DFT results

Calculations on Pb2TeSe in P4/mmm with PBEsol yield an elastic Debye temperature of 193.3 K.
With MACE-MPA-0 (machine-learned potential), we obtain for LaCo3Ni2 in Cmmm an elastic Debye temperature of 322.3 K.
Calculations on L10 NbIr with PBEsol yield an elastic Debye temperature of 371.8 K.
Experimentally, ZnO (P63mc) has a Debye temperature of 415 K. Calculations on wurtzite ZnO in P63mc with PBEsol yield an elastic Debye temperature of 393.6 K.